Simulation summary

Compound; Symmetry; Functional; Result
TlGa₃Al₂As₆; P3m1; GGA-PBEsol; "cell volume 286.4 Å³; number of formula units Z 1"
K₂MnBi₂; Ibam; r²SCAN; "cell volume (20 atoms) 778.2 Å³; volume per atom 38.91 Å³"
Ti₁₂In₂TlSn; P6̄m2; MACE-MPA-0 (machine-learned potential); "cell volume 290.3 Å³; number of atoms in the cell 16; volume per atom 18.14 Å³"
Li2CoMn7Fe2W4O24; P1; r2SCAN+U; "cell volume 441.6 Å³; number of atoms in the cell 40"
ordered Ga₀.₈Al₀.₂P₀.₄As₀.₆; I4̄m2; GFN1-xTB (tight binding); "cell volume (20 atoms) 457.5 Å³; volume per atom 22.88 Å³"
ordered Sn₀.₅Ge₀.₂₅Si₀.₂₅; P4̄m2; TPSS; cell volume (4 atoms) 114.7 Å³
ordered NiGe₀.₅Si₀.₅; P2₁/m; GGA-PBE; "cell volume 104.8 Å³; number of atoms in the cell 8"
SrCaBiTaO₆; R3; r²SCAN; "cell volume (hexagonal axes) 434.4 Å³; number of atoms in the cell 30"
Zn₂TeCl₂; C2/m; r2SCAN+D3(BJ); "cell volume 238.3 Å³; number of atoms in the cell 10"
Ta₆B₅S₆; P31m; r²SCAN; "cell volume 260.8 Å³; number of formula units Z 1"
Na₂SrGeS₄; R3c; RPBE; "cell volume (hexagonal axes) 3668 Å³; number of atoms in the cell 144; volume per atom 25.47 Å³"
ZrF4; Ccce; HSE06+D3; "cell volume 247.7 Å³; number of formula units Z 4"
Fe2Ni; Fd-3m; GGA-PBE; cell volume (24 atoms) 281.0 Å³
KGaBiH; P3m1; GGA-PBEsol; "cell volume (4 atoms) 101.6 Å³; volume per atom 25.40 Å³"
Ba2HfTiS6; Cm; r2SCAN+rVV10; "cell volume 481.2 Å³; number of formula units Z 2; volume per atom 24.06 Å³"
Zn₈Ta₇SbO₂₈; Cm; r2SCANh; "cell volume (88 atoms) 1177 Å³; volume per atom 13.37 Å³"
orthorhombic Y₂TiO₅; Pnma; r2SCAN+rVV10; "cell volume 425.0 Å³; number of atoms in the cell 32; volume per atom 13.28 Å³"
LuNi₂ Laves phase; -; revPBE; cell volume (Z = 8) 358.4 Å³
NiSnSb; R-3m; r²SCAN; "cell volume (hexagonal axes) 374.7 Å³; number of formula units Z 6"
B20 RuGe; -; SevenNet-0 (machine-learned potential); "cell volume 117.5 Å³; number of formula units Z 4"
Ag4Sn2S2Te3Se; P1; GGA-PBEsol; "cell volume 338.3 Å³; number of atoms in the cell 12; volume per atom 28.20 Å³"
GdNi₂Ir₃; P6/mmm; r²SCAN; "cell volume 94.14 Å³; number of atoms in the cell 6"
HfTiTa2Si4; Pmmm; r2SCAN+SOC; "cell volume 125.8 Å³; number of atoms in the cell 8"
CrUO₆; C2/m; r2SCAN+rVV10; cell volume (32 atoms) 465.9 Å³